Computed values

Task: estimate the r2SCAN, harmonic result for dirubidium tungstate (Rb2WO4) in C2/m.
Answer: ratio of the lowest phonon gap's upper edge to its lower (1 if there is no gap) by r2SCAN 1.83, zero-point energy by r2SCAN 54.2 meV per atom and vibrational entropy at 298 K by r2SCAN 226.8 J/(mol K)

Q: What does r2SCAN, harmonic give for MgHg<sub>2</sub> in I4/mmm?
A: The ratio of the lowest phonon gap's upper edge to its lower (1 if there is no gap) by r2SCAN is 1.12, the zero-point energy by r2SCAN is 16.7 meV per atom and the vibrational entropy at 298 K by r2SCAN is 153.9 J/(mol K).

Task: estimate the r2SCAN, harmonic result for hexagonal antiperovskite Ba<sub>3</sub>BiN.
Answer: ratio of the lowest phonon gap's upper edge to its lower (1 if there is no gap) by r2SCAN 1.25, zero-point energy by r2SCAN 21.8 meV per atom and vibrational entropy at 298 K by r2SCAN 235.0 J/(mol K)

Q: What does r2SCAN, harmonic give for Nd6C3F2 in C2/m (element: F)?
A: The ratio of the lowest phonon gap's upper edge to its lower (1 if there is no gap) by r2SCAN is 1.66, the zero-point energy by r2SCAN is 36.9 meV per atom, the vibrational entropy at 298 K by r2SCAN is 351 J/(mol K), the mean frequency of F's vibrations by r2SCAN is 167 cm⁻¹, the mean force constant of F by r2SCAN is 33 N/m and the root-mean-square displacement of F along one axis at 0 K by r2SCAN is 0.0742 Å.

Q: What does r2SCAN, harmonic give for LiPtBi in F-43m?
A: The ratio of the lowest phonon gap's upper edge to its lower (1 if there is no gap) by r2SCAN is 2.19, the zero-point energy by r2SCAN is 28.4 meV per atom and the vibrational entropy at 298 K by r2SCAN is 119.1 J/(mol K).

Task: estimate the r2SCAN, harmonic result for Li<sub>7</sub>O<sub>2</sub>BrCl<sub>2</sub> in I4/mmm.
Answer: ratio of the lowest phonon gap's upper edge to its lower (1 if there is no gap) by r2SCAN 1, zero-point energy by r2SCAN 53.0 meV per atom and vibrational entropy at 298 K by r2SCAN 286 J/(mol K)

Q: What does r2SCAN, harmonic give for NaAgAl<sub>2</sub>F<sub>8</sub> in Amm2?
A: The ratio of the lowest phonon gap's upper edge to its lower (1 if there is no gap) by r2SCAN is 1, the zero-point energy by r2SCAN is 58.4 meV per atom and the vibrational entropy at 298 K by r2SCAN is 272 J/(mol K).

Q: What does r2SCAN, harmonic give for Hf<sub>2</sub>Ni<sub>9</sub>Ge in P4/mmm?
A: The ratio of the lowest phonon gap's upper edge to its lower (1 if there is no gap) by r2SCAN is 1, the zero-point energy by r2SCAN is 33.8 meV per atom and the vibrational entropy at 298 K by r2SCAN is 364 J/(mol K).

Task: estimate the harmonic phonons (r2SCAN, with PBEsol+U's Born charges) result for Li<sub>2</sub>Ni<sub>5</sub>TiO<sub>8</sub> in Immm.
Answer: ratio of the lowest phonon gap's upper edge to its lower (1 if there is no gap) by r2SCAN 1, zero-point energy by r2SCAN 62.9 meV per atom, vibrational entropy at 298 K by r2SCAN 286 J/(mol K), harmonic heat capacity at 298 K by r2SCAN 315 J/(mol K) and harmonic heat capacity per volume at 298 K by r2SCAN 3.68 MJ/(m³·K)

Task: estimate the r2SCAN, harmonic result for MnAuHg in I4mm.
Answer: ratio of the lowest phonon gap's upper edge to its lower (1 if there is no gap) by r2SCAN 1.14, zero-point energy by r2SCAN 18.2 meV per atom and vibrational entropy at 298 K by r2SCAN 142.2 J/(mol K)

Task: estimate the r2SCAN, harmonic result for cadmium metavanadate (CdV2O6) in Pnma.
Answer: ratio of the lowest phonon gap's upper edge to its lower (1 if there is no gap) by r2SCAN 1.03, zero-point energy by r2SCAN 71.8 meV per atom and vibrational entropy at 298 K by r2SCAN 178.2 J/(mol K)

Q: What does r2SCAN, harmonic give for MgTi<sub>4</sub>N<sub>5</sub> in Immm (element: N)?
A: The ratio of the lowest phonon gap's upper edge to its lower (1 if there is no gap) by r2SCAN is 1.04, the zero-point energy by r2SCAN is 75.2 meV per atom, the vibrational entropy at 298 K by r2SCAN is 145 J/(mol K), the mean frequency of N's vibrations by r2SCAN is 530 cm⁻¹, the mean force constant of N by r2SCAN is 237 N/m and the root-mean-square displacement of N along one axis at 0 K by r2SCAN is 0.0489 Å.

Task: estimate the r2SCAN, harmonic result for Ca<sub>2</sub>Pd<sub>4</sub>As<sub>3</sub> in I-4m2.
Answer: ratio of the lowest phonon gap's upper edge to its lower (1 if there is no gap) by r2SCAN 1, zero-point energy by r2SCAN 26.4 meV per atom and vibrational entropy at 298 K by r2SCAN 344.7 J/(mol K)

Task: estimate the r2SCAN, harmonic result for BaCu<sub>6</sub>P<sub>2</sub> in P4/mmm.
Answer: ratio of the lowest phonon gap's upper edge to its lower (1 if there is no gap) by r2SCAN 1.08, zero-point energy by r2SCAN 30.8 meV per atom and vibrational entropy at 298 K by r2SCAN 318.6 J/(mol K)

Q: What does r2SCAN, harmonic give for Ca<sub>5</sub>Si<sub>2</sub>N<sub>6</sub> in C2/m?
A: The ratio of the lowest phonon gap's upper edge to its lower (1 if there is no gap) by r2SCAN is 1.02, the zero-point energy by r2SCAN is 72.4 meV per atom and the vibrational entropy at 298 K by r2SCAN is 235 J/(mol K).

Task: estimate the r2SCAN, harmonic result for LiTa<sub>6</sub>C<sub>6</sub>F<sub>2</sub> in P-4m2.
Answer: ratio of the lowest phonon gap's upper edge to its lower (1 if there is no gap) by r2SCAN 1.19, zero-point energy by r2SCAN 68.1 meV per atom and vibrational entropy at 298 K by r2SCAN 308 J/(mol K)